1. LaY4 (R-3m): DFT-PBEsol cell volume V (hexagonal axes, 15 atoms) 472.3 Å³
2. orthorhombic Ba5PdAu2O (Cmc21): DFT (r2SCAN) cell volume V (Z = 4) 1253 Å³
3. tetragonal MgHg15Be16Te32 (I-4): HSEsol cell volume V (128 atoms) 3468 Å³, volume per atom 27.09 Å³
4. tetragonal Ni5SnP (P4/mmm): DFT (r2SCAN) cell volume V (Z = 1) 84.98 Å³
5. hexagonal Ba2CuZnAl2 (P-6m2): DFT (r2SCAN) cell volume V (Z = 1) 173.6 Å³
6. tetragonal NbRuSi (I4mm): TM cell volume V (6 atoms) 85.66 Å³
7. NiAlPb (F-43m): DFT-PBEsol cell volume V 218.7 Å³, number of formula units Z 4, volume per atom 18.23 Å³
8. triclinic HfW3O8 (P1): DFT-PBE cell volume V 129.1 Å³, number of atoms in the cell 12
9. rhombohedral MoBO3 (R-3c): hybrid DFT (HSE06) cell volume V (hexagonal axes) 298.8 Å³, number of atoms in the cell 30, volume per atom 9.960 Å³
10. rhombohedral AuInTe2 (R3m): DFT-PBE cell volume V (hexagonal axes, Z = 3) 417.3 Å³, volume per atom 34.77 Å³
11. monoclinic AuAlS2 (P2/c): WC cell volume V (8 atoms) 148.6 Å³
12. orthorhombic InBr (indium(I) bromide) (Cmcm): PET-MAD-S 1.6 (machine-learned potential) cell volume V (8 atoms) 259.6 Å³
13. tetragonal Th2Os (I4/mcm): DFT (r2SCAN) cell volume V 312.2 Å³, number of atoms in the cell 12
14. tetragonal CrO2 (chromium dioxide) (I-42d): r2SCAN+U cell volume V 201.0 Å³, number of atoms in the cell 12
15. tetragonal Ag2PdBr4 (P4/mmm): DFT-PBE cell volume V (Z = 1) 194.2 Å³
16. hexagonal La3ZnGaSeS6 (P63): r2SCAN+rVV10 cell volume V 565.0 Å³, number of formula units Z 2